Calculated properties

compound	symmetry	functional	result
Ca2K3PaSe6	C2/m	r²SCAN+rVV10	V_zz at the Ca nucleus 0.63 ×10²¹ V/m²; EFG asymmetry parameter η at the Ca site 0.12; magnitude of C_Q(Ca) 0.622 MHz; highest-frequency Ca NQR line 0.133 MHz; V_zz at the Pa nucleus 5.04 ×10²¹ V/m²; EFG asymmetry parameter η at the Pa site 0.06
AgBr3KRb	P21/m	r²SCAN+rVV10	V_zz at the Rb nucleus 2.80 ×10²¹ V/m²; EFG asymmetry parameter η at the Rb site 0.42; magnitude of C_Q(Rb) 9.04 MHz; highest-frequency Rb NQR line 4.65 MHz; V_zz at the K nucleus -0.42 ×10²¹ V/m²; EFG asymmetry parameter η at the K site 0.61
Ba2Pd6InSi	R-3m	DFT-r2SCAN	V_zz at the Si nucleus 5.16 ×10²¹ V/m²; EFG asymmetry parameter η at the Si site 0.00
MnZn5	Cm	DFT-r2SCAN	V_zz at the Mn nucleus -2.83 ×10²¹ V/m²; EFG asymmetry parameter η at the Mn site 0.66; magnitude of C_Q(Mn) 22.6 MHz; highest-frequency Mn NQR line 6.33 MHz
InPtZr2	P4/mmm	DFT-r2SCAN	V_zz at the Zr nucleus 1.23 ×10²¹ V/m²; EFG asymmetry parameter η at the Zr site 0.00; magnitude of C_Q(Zr) 5.22 MHz; highest-frequency Zr NQR line 1.57 MHz; V_zz at the In nucleus -14.2 ×10²¹ V/m²; EFG asymmetry parameter η at the In site 0.00
Be2Cs3H8Na	P-3m1	DFT-r2SCAN	V_zz at the Na nucleus 0.33 ×10²¹ V/m²; EFG asymmetry parameter η at the Na site 0.00; magnitude of C_Q(Na) 0.838 MHz; highest-frequency Na NQR line 0.419 MHz; V_zz at the Be nucleus -0.149 ×10²¹ V/m²; EFG asymmetry parameter η at the Be site 0.00
BaO2Pb	P21/c	DFT-r2SCAN	V_zz at the Ba nucleus 6.89 ×10²¹ V/m²; EFG asymmetry parameter η at the Ba site 0.25; magnitude of C_Q(Ba) 39.3 MHz; highest-frequency Ba NQR line 19.9 MHz; V_zz at the Pb nucleus -34.0 ×10²¹ V/m²; EFG asymmetry parameter η at the Pb site 0.38
Sc3Ni2PdGa3	P-62m	DFT-r2SCAN	V_zz at the Sc nucleus 1.31 ×10²¹ V/m²; EFG asymmetry parameter η at the Sc site 0.42; magnitude of C_Q(Sc) 6.99 MHz; highest-frequency Sc NQR line 1.47 MHz; V_zz at the Ni nucleus 7.98 ×10²¹ V/m²; EFG asymmetry parameter η at the Ni site 0.00
Al4Ga3SiSr2	P-4m2	DFT-r2SCAN	V_zz at the Sr nucleus 1.45 ×10²¹ V/m²; EFG asymmetry parameter η at the Sr site 0.47; magnitude of C_Q(Sr) 10.7 MHz; highest-frequency Sr NQR line 1.75 MHz; V_zz at the Si nucleus -3.59 ×10²¹ V/m²; EFG asymmetry parameter η at the Si site 0.00
CuNbV	P21/m	DFT-r2SCAN	V_zz at the Nb nucleus 7.79 ×10²¹ V/m²; EFG asymmetry parameter η at the Nb site 0.62; magnitude of C_Q(Nb) 60.3 MHz; highest-frequency Nb NQR line 9.73 MHz; V_zz at the V nucleus 2.35 ×10²¹ V/m²; EFG asymmetry parameter η at the V site 0.24
C12H18MnO14S2	P-1	r²SCAN+U+rVV10	V_zz at the Mn nucleus -3.47 ×10²¹ V/m²; EFG asymmetry parameter η at the Mn site 0.36; magnitude of C_Q(Mn) 27.7 MHz; highest-frequency Mn NQR line 8.10 MHz; V_zz at the S nucleus 15.2 ×10²¹ V/m²; EFG asymmetry parameter η at the S site 0.27
CaGeH2O4	Cc	DFT-r2SCAN	V_zz at the Ca nucleus 1.23 ×10²¹ V/m²; EFG asymmetry parameter η at the Ca site 0.79; magnitude of C_Q(Ca) 1.21 MHz; highest-frequency Ca NQR line 0.242 MHz; V_zz at the Ge nucleus -8.22 ×10²¹ V/m²; EFG asymmetry parameter η at the Ge site 0.72
Al8Cr4Dy	I4/mmm	DFT-r2SCAN	V_zz at the Cr nucleus -3.19 ×10²¹ V/m²; EFG asymmetry parameter η at the Cr site 0.23; magnitude of C_Q(Cr) 11.6 MHz; highest-frequency Cr NQR line 5.85 MHz
BaSr6	P-1	DFT-r2SCAN	V_zz at the Ba nucleus 2.69 ×10²¹ V/m²; EFG asymmetry parameter η at the Ba site 0.47; magnitude of C_Q(Ba) 15.4 MHz; highest-frequency Ba NQR line 7.95 MHz
Cs2YHg3F12	R-3m	DFT-r2SCAN	V_zz at the Cs nucleus -0.14 ×10²¹ V/m²; EFG asymmetry parameter η at the Cs site 0.00; magnitude of C_Q(Cs) 0.012 MHz; highest-frequency Cs NQR line 0.002 MHz; V_zz at the Y nucleus 3.83 ×10²¹ V/m²; EFG asymmetry parameter η at the Y site 0.00
C10H12As2Cl4O2S2	P21/c	r²SCAN+rVV10	V_zz at the As nucleus -23.9 ×10²¹ V/m²; EFG asymmetry parameter η at the As site 0.38; magnitude of C_Q(As) 180 MHz; highest-frequency As NQR line 91.9 MHz; V_zz at the O nucleus 16.9 ×10²¹ V/m²; EFG asymmetry parameter η at the O site 0.78
turquoise (CuAl6(PO4)4(OH)8·4H2O)	-	r²SCAN+U	V_zz at the Cu nucleus -15.1 ×10²¹ V/m²; EFG asymmetry parameter η at the Cu site 0.36; magnitude of C_Q(Cu) 80.4 MHz; highest-frequency Cu NQR line 41.0 MHz
NaO3RbSe	P-3m1	DFT-r2SCAN	V_zz at the O nucleus 13.6 ×10²¹ V/m²; EFG asymmetry parameter η at the O site 0.01; magnitude of C_Q(O) 8.43 MHz; highest-frequency O NQR line 2.53 MHz
Ge3O2Sc4Y2	I4/mmm	DFT-r2SCAN	V_zz at the O nucleus -0.24 ×10²¹ V/m²; EFG asymmetry parameter η at the O site 0.00; magnitude of C_Q(O) 0.150 MHz; highest-frequency O NQR line 0.045 MHz
Fe6In6Y	Immm	DFT-r2SCAN	V_zz at the Y nucleus -1.57 ×10²¹ V/m²; EFG asymmetry parameter η at the Y site 0.44
BaAg2Zn4	I4/mmm	DFT-r2SCAN	V_zz at the Zn nucleus -2.57 ×10²¹ V/m²; EFG asymmetry parameter η at the Zn site 0.57; magnitude of C_Q(Zn) 7.59 MHz; highest-frequency Zn NQR line 2.15 MHz
Pd8Al17Si4	I41/a	DFT-r2SCAN	V_zz at the Si nucleus 2.25 ×10²¹ V/m²; EFG asymmetry parameter η at the Si site 0.23
BaEuPBr	R3m	r²SCAN+rVV10	V_zz at the Ba nucleus 0.52 ×10²¹ V/m²; EFG asymmetry parameter η at the Ba site 0.00; magnitude of C_Q(Ba) 2.99 MHz; highest-frequency Ba NQR line 1.50 MHz; V_zz at the Eu nucleus 8.52 ×10²¹ V/m²; EFG asymmetry parameter η at the Eu site 0.00
Al3ZnZr2	R-3m	DFT-r2SCAN	V_zz at the Zr nucleus -1.08 ×10²¹ V/m²; EFG asymmetry parameter η at the Zr site 0.00; magnitude of C_Q(Zr) 4.61 MHz; highest-frequency Zr NQR line 1.38 MHz; V_zz at the Zn nucleus 1.99 ×10²¹ V/m²; EFG asymmetry parameter η at the Zn site 0.00